Simulation summary

Calculations on the (131) face of lead sulfide (#63) (outermost layer Pb, subsurface S, from the bulk band edges) with r2SCAN+rVV10 yield a surface electron affinity of 3.62 eV. In experiments on PbS (Fm-3m), the surface electron affinity is 4.6 eV (300 K).

Calculations on Bi4TeSO12 (#21) with PBEsol+D3(BJ) (remark: doubtful: it includes the strain energy of another functional's geometry) yield a formation energy of -1.32 eV per atom.

With HSEsol, we obtain for GeSeS (#115) (2 + 2 superlattice) a theoretical band gap of 0.92 eV.

With r2SCAN+rVV10, we obtain for BaCa3Se4 (P63/mmc) (at 300 K) a lattice thermal conductivity of 4.8 W/(m K), an isotopically pure lattice thermal conductivity of 5.0 W/(m K), a lattice thermal conductivity in 100 nm grains of 3.5 W/(m K), a lattice thermal diffusivity of 3.4 mm²/s, an isochoric heat capacity of 1.42 MJ/(m³ K) and a heat capacity weighted anharmonic linewidth percent of frequency of 0.97.

With r2SCAN+D3(BJ), we obtain for Ti2Sn3S5Se5 (Cm) (+1.5% biaxial strain in the (001) plane) a theoretical smallest direct gap of 0.679 eV.

With r²SCAN, we obtain for Sc2CuZn16 (#160) a formation energy of -0.21 eV per atom.

With r2SCAN+D3(BJ)-ATM, we obtain for SrSnF6 (P312) an electron effective mass of 0.69 electron masses.

Calculations on the face-centered cubic Ag(100)/cubic HfPdSn(100) interface with r2SCAN+rVV10 with HSE06 band edges (remark: this method failed a lab check: a barrier's change between two metals on one substrate) yield an electron barrier of 0.136 eV and a hole barrier of 0.445 eV.

With r²SCAN, we obtain for orthorhombic platinum monogermanide (at 600 K) (remark: metallic, and in good metals electrons carry most of the heat; by r2SCAN, their part is 33 W/(m K) at 300 K; the lattice part leaves out scattering by electrons, so may be too high) a lattice thermal conductivity (a) of 0.95 W/(m K), a lattice thermal conductivity (b) of 1.4 W/(m K) and a lattice thermal conductivity (c) of 1.2 W/(m K).

With HSEsol, we obtain for ZrRuRhGa (#216) a bulk modulus of 227 GPa.

Calculations on SrCaCr(PO4)2 (#2) with r2SCAN+U and HSE06 yield a strongest infrared line of 1010 cm-1, a strongest infrared line's intensity of 1169 km/mol, a total infrared intensity of 8490 km/mol and a highest polar longitudinal frequency of 1181 cm-1.

Calculations on the (001) surface of TaNb2W2Si10 (Fmmm) (11.4 Å film) with PET-OMat-S (machine-learned potential) yield a surface energy of 2.06 J/m².

With r²SCAN, we obtain for SrZrGeO5 (#15) a rms displacement along one axis at 298 K (Sr) of 0.122 Å, a rms displacement along one axis at 298 K (Zr) of 0.069 Å, a rms displacement along one axis at 298 K (Ge) of 0.067 Å and a rms displacement along one axis at 298 K (O) of 0.094 Å.

With r²SCAN, we obtain for ThNi2P2 (#62) a plasma frequency of 2.68 eV, a rms Fermi velocity of 3.00 ×10⁵ m/s, a resistivity times mean free path of 21.9 ×10⁻¹⁶ Ω m², a lowest plasma frequency of 2.32 eV, a highest plasma frequency of 3.02 eV and a resistivity times mean free path along best axis of 18.0 ×10⁻¹⁶ Ω m².

With r2SCAN with HSE06 band edges, we obtain for a Si-on-N antisite defect (SiN) in YSi3N5 (#19) (site 4a at 0.18 0.7 0.7) (remark: further charges may be stable) a zero phonon line (hole capture at charge -1) of 2.72 eV, a relaxation energy (hole capture at charge -1) of 0.70 eV, a mean phonon energy (hole capture at charge -1) of 62 meV, an emission peak if radiative (hole capture at charge -1) of 2.02 eV and an emission width at 300 K (hole capture at charge -1) of 0.54 eV.

Calculations on Fr2LiPuBr6 (#225) with r2SCAN+U yield a field gradient Vzz (Fr) of -0.044 ×10²¹ V/m², a field gradient's asymmetry (Fr) of 0.00, a field gradient Vzz (Li) of -0.015 ×10²¹ V/m², a field gradient's asymmetry (Li) of 0.00, a quadrupole coupling size (Li) of 0.014 MHz and a highest NQR line (Li) of 0.007 MHz.

With PET-MAD-S 1.6 (machine-learned potential), we obtain for B19 MoRh (+3% shear strain between [100] and [001]) a lowest optical phonon at the zone centre (negative if imaginary) of 122.0 cm⁻¹.

Calculations on Ti6CSe2 (#189) with r2SCAN, from the optical spectrum yield a plasma energy of the free electrons of 2.18 eV.

With r2SCAN + SOC, we obtain for n-type conduction in ordered Hf0.5Zr0.5GeO4 (#119) a Seebeck coefficient at 300 K (doping 1e+18 per cm³) of -418 μV/K, a Seebeck coefficient at 300 K (doping 1e+19 per cm³) of -226 μV/K, a Seebeck coefficient at 300 K (doping 1e+20 per cm³) of -77 μV/K and a Seebeck coefficient at 300 K (doping 1e+21 per cm³) of -45 μV/K.

With r2SCAN+rVV10, we obtain for cubic ScAl3(111) grown on monoclinic Ta2O5(100) a shortest distance across of 1.86 Å and an interface dipole of -0.06 eV.

Calculations on Sb3O4Cl (#13) with HSE yield a theoretical least direct gap of 4.03 eV.

Calculations on Ca3AsP (R3c) with HSE yield a theoretical band gap of 2.02 eV.

With r2SCAN+U, we obtain for Ca2BiCrO6 (#11) a hole mass (at 8° from c) of 4.7 m_e, a hole mass (at 8° from the normal to the bc plane) of 17 m_e and a hole mass (along b) of 25 m_e.

Calculations on ordered Sr0.5Ca0.5Si (#26) with r²SCAN yield a quadrupole coupling size (Ca) of 1.99 MHz and a highest NQR line (Ca) of 0.426 MHz.